At the r²SCAN+rVV10 level, orthorhombic CsMgNpTe$_3$ [Cmcm, no. 63] shows an electron band mass of 3.80 m₀.

At the LDA level, tetragonal CsRbCa$_2$P$_2$ [P4mm, no. 99] shows an electron band mass of 0.27 m₀.

According to r²SCAN+U, triclinic MgZnNiMnTi$_4$O$_{12}$ [P1, no. 1] has an electron band mass of 12.00 m₀.

At the r²SCAN+rVV10 level, monoclinic C$_5$H$_8$ClN$_3$ [C2/m, no. 12] shows an electron band mass of 3.80 m₀.

According to LDA, a 2D form of Sn$_2$SeTe (remark: doubtful) has an electron band mass of 0.11 m₀.

At the r²SCAN+U level, orthorhombic CeScO$_3$ [Pnma, no. 62] shows an electron band mass of 28.00 m₀.

According to r²SCAN+U, tetragonal Mg$_{30}$ZnCrO$_{32}$ [P4/mmm, no. 123] has an electron band mass of 3.80 m₀.

According to LDA+U, rhombohedral CuAlF$_6$ [R$\bar{3}$, no. 148] (remark: doubtful) has an electron band mass of 5.02 m₀.

At the r²SCAN+U level, trigonal SrMoF$_6$ [P312, no. 149] shows an electron band mass of 14.00 m₀.

At the r²SCAN+rVV10 level, orthorhombic Sc$_2$TeSe$_2$ [Immm, no. 71] shows an electron band mass of 0.59 m₀.

According to r2SCAN, brannerite-type CdV$_2$O$_6$ [C2/m, no. 12] has an electron band mass of 2.60 m₀.

At the r²SCAN+rVV10 level, triclinic Na(H$_2$SO$_4$)$_3$(HSO$_4$) [P1, no. 1] shows an electron band mass of 0.57 m₀.

According to r2SCAN, trigonal MgCd$_4$Zn$_3$S$_8$ [P3m1, no. 156] (+1.6% strain applied along the [0001] axis) has an electron band mass of 0.20 m₀.

At the rev-vdW-DF2 level, rhombohedral ZnSnS$_3$ [R$\bar{3}$, no. 148] shows an electron band mass of 0.12 m₀.

At the r²SCAN+rVV10 level, triclinic C$_{17}$H$_{15}$ClO$_5$ [P$\bar{1}$, no. 2] shows an electron band mass of 5.30 m₀.

At the r²SCAN+U+rVV10 level, monoclinic LaFe$_2$Br$_8$ [Cm, no. 8] shows an electron band mass of 19.00 m₀.

According to r²SCAN+U, monoclinic K$_2$MnF$_5$·H$_2$O [P2$_1$/m, no. 11] has an electron band mass of 10.00 m₀.

According to r²SCAN+U, triclinic LiCr(PO$_4$)(OH) [P$\bar{1}$, no. 2] has an electron band mass of 3.30 m₀.

According to r²SCAN+U, rhombohedral Ni$_5$P$_6$TeO$_{24}$ [R3, no. 146] has an electron band mass of 5.10 m₀.

At the r2SCAN level, CsBi(CO3)2 [C2/c] shows an electron band mass of 3.10 m₀.

At the PBEsol level, orthorhombic InGaSSe [Pmn2$_1$, no. 31] (-2% biaxial strain parallel to (001)) (remark: doubtful: it relaxed to a cell whose proportions differ from the given one's by over 8%) shows an electron band mass of 0.19 m₀.

According to r2SCAN, Ag2Hf(PO4)2 [P-3] has an electron band mass of 0.62 m₀.

At the r2SCAN level, tetragonal CaCu$_2$F$_{11}$ [I4/mcm, no. 140] shows an electron band mass of 2.30 m₀.

According to r2SCAN, triclinic KHSeO$_3$ [P$\bar{1}$, no. 2] has an electron band mass of 1.60 m₀.